formula	theory	remark	amorphous limit of thermal conductivity (Cahill–Pohl) at 300 K [W m-1 K-1]	high-T Cahill-Watson-Pohl minimum thermal conductivity [W m-1 K-1]	longitudinal acoustic (LA) sound velocity vLA [km s⁻¹]	shear wave velocity [km s⁻¹]
Si–Al–Sr–O–N glass (22.9 at.% Si, 13 at.% Al, 3.5 at.% Sr, 44.2 at.% O and 16.4 at.% N)	r2SCAN+rVV10	a learned potential made the glass	1.3	1.6	6.99	3.99
SiN:H glass (70 at.% Si, 22 at.% N and 8 at.% H, 2.144 g/cc)	r2SCAN+rVV10	a learned potential made the glass	1.1	1.3	7.22	4.40
amorphous In59Hf24Si17 oxide	r2SCAN+rVV10	a learned potential made the glass	0.86	0.95	4.71	2.37
Pb–W–Te–O glass (15.6 at.% Pb, 13.6 at.% W, 4.8 at.% Te and 66 at.% O)	r2SCAN+rVV10	a learned potential made the glass; the cells have voids	0.42	0.43	2.47	1.33
Si–La–O glass (25.2 at.% Si, 9.8 at.% La and 65 at.% O)	r2SCAN+rVV10	a learned potential made the glass	0.87	0.95	4.76	2.71
amorphous Al90Sc10 oxynitride with 27% N	r2SCAN+rVV10	a learned potential made the glass	1.4	2.0	8.33	4.57
GeTeS glass (atomic ratio Ge:Te:S = 32:20:48)	r2SCAN+rVV10	a learned potential made the glass; its conductivities tend to be high	0.32	0.33	2.63	1.50
Al–Si–Y–O–N glass (32.3 at.% Al, 6.9 at.% Si, 3.9 at.% Y, 34.7 at.% O and 22.2 at.% N)	r2SCAN+rVV10	a learned potential made the glass	1.4	1.9	8.19	4.55
GeSeS glass (atomic ratio Ge:Se:S = 48:5:47)	r2SCAN+rVV10	a learned potential made the glass; its conductivities tend to be high	0.46	0.47	3.33	1.89
Al–Hf–O glass (21.4 at.% Al, 15.5 at.% Hf and 63.1 at.% O)	r2SCAN+rVV10	a learned potential made the glass	1.2	1.4	5.94	3.21
Zr–Si–O glass (17 at.% Zr, 16.3 at.% Si and 66.7 at.% O)	r2SCAN+rVV10	a learned potential made the glass	1.0	1.2	5.52	3.13
Hf–Y–Sr–O–N glass (28.5 at.% Hf, 4.3 at.% Y, 2.9 at.% Sr, 60.5 at.% O and 3.9 at.% N)	r2SCAN+rVV10	a learned potential made the glass	0.84	0.92	4.61	2.35
La–Ti–Ta–O glass (13.6 at.% La, 10.9 at.% Ti, 9.5 at.% Ta and 66 at.% O)	r2SCAN+rVV10	a learned potential made the glass	0.82	0.90	4.73	2.34
Si–Ba–Al–O–N glass (28.1 at.% Si, 5.6 at.% Ba, 3.8 at.% Al, 52.5 at.% O and 10 at.% N)	r2SCAN+rVV10	a learned potential made the glass; the cells have voids	1.0	1.2	5.72	3.35
Ti–W–Si–O glass (20.7 at.% Ti, 7.4 at.% W, 2.8 at.% Si and 69.1 at.% O)	r2SCAN+rVV10	a learned potential made the glass	0.89	0.99	4.77	2.62
amorphous Hf85Al15 oxide	r2SCAN+rVV10	a learned potential made the glass	0.97	1.1	5.01	2.63